DFT results

| Compound | Symmetry | Case | Theory | Remark | Result | experimental value |
|---|---|---|---|---|---|---|
| Ba2Ag2TeSF2 | P4mm | electrons | r2SCAN+SOC | - | largest ratio of power factor to scattering time at 300 K 2.4 ×10¹⁰ W/(m K² s); largest ratio of power factor to scattering time at 600 K 6.2 ×10¹⁰ W/(m K² s); largest ratio of power factor to scattering time at 900 K 10 ×10¹⁰ W/(m K² s) | - |
| Ga4Al4N7P | #8 | - | r2SCAN0 | - | calculated max. energy gap near EF 1.807 eV; calculated energy separation between the highest filled and lowest empty states 1.807 eV | - |
| wurtzite BeO | - | O vacancy (VO) | r²SCAN | some electrons of v_O(-4) may be the host's own; v_O(-4) has rearranged away from the named sites; v_O(-4) may not be converged; the host may rearrange around v_O(-4) | metastable trap level Et − Ev (3-/4-) 8.03 eV | - |
| CsBeAs | #12 | - | r²SCAN | - | shortest Be–X distance (X any atom) 2.222 angstrom | - |
| Ag3NSeO3 | R3c | - | r2SCAN+rVV10 | - | cell volume per atom 14.5 Å3/atom | - |
| Rb2Ag2US4 | C2/m | - | r2SCAN+rVV10 shifted to the HSE06 gap | - | calculated absorption edge offset above Eg 0.32 eV; E_onset (direct absorption, α = 10/μm) 3.07 eV; direct-transition absorption coefficient α(589 nm) 0.00 per μm; ideal solar cell efficiency for a 0.5 μm thick absorber with direct absorption only 10.4 % | - |
| AgTa2S4 | P-3m1 | - | r2SCAN+rVV10 | - | 450 nm reflectance 36 %; 550 nm reflectance 32 %; 633 nm reflectance 29 %; 650 nm reflectance 28 % | - |
| AlGeSb | #164 | - | r2SCAN+rVV10 | - | K0 57 GPa | - |
| ordered InSb0.6As0.4 | #5 | - | HISS | - | calculated smallest valence-to-conduction band gap at the same k-point 0.662 eV; reciprocal of the direction-averaged inverse hole effective mass 0.095 m_e | InSb0.6As0.4 (alloy, F-43m): optical gap 0.1 eV (298 K, approximate composition of gap minimum; may be raised by Moss-Burstein shift, optical absorption) |
| CsGdMo2O8 | #49 | - | r²SCAN | - | formation energy -2.62 eV per atom | - |
| Sc4SnN2S | #187 | - | PET-MAD-S 1.6 (machine-learned potential) | - | min. optical phonon freq. at Γ (imag. as negative) 65.51 cm^-1 | - |
| Pd2PtTe2 | #72 | - | r²SCAN | - | average Bader charge of Pd -0.09 e; average Bader charge of Pt -0.42 e; average Bader charge of Te 0.30 e | - |
| Tl3Sr2USe6 | #12 | - | r2SCAN+rVV10 shifted to the HSE06 gap | - | calculated absorption edge offset above Eg 0.24 eV; E_onset (direct absorption, α = 10/μm) 2.58 eV; direct-transition absorption coefficient α(589 nm) 2.7 per μm; ideal solar cell efficiency for a 0.5 μm thick absorber with direct absorption only 20.9 % | - |
| CuGa2AsSe2 | #119 | temperature: 600 K | r²SCAN | - | frequency ω at which the normalized cumulative κL of 100 nm grains reaches 50% 59 cm^-1; frequency ω at which the normalized cumulative κL of 100 nm grains reaches 90% 110 cm^-1 | - |
| BaHfF6 | Cmme | S on F's site, site 8m at 0 0.07 0.16 | r2SCAN with HSE06 band edges | further charges may be stable | luminescence band width at 300 K for capture of an electron by the defect with charge 0 0.75 eV | - |
| FeIn2AlO6 | #146 | temperature: 600 K | r2SCAN+U | - | lattice heat conductivity 5.0 W/(m·K); isotopically pure κph 5.0 W/(m·K); lattice thermal conductivity κL for 100 nm grains 3.4 W/(m·K); phonon thermal diffusivity Dph 1.4 mm²/s; volumetric specific heat at constant volume 3.55 MJ/(m³ K); anharmonic linewidth/frequency (heat-capacity-weighted, %) 4.0 | - |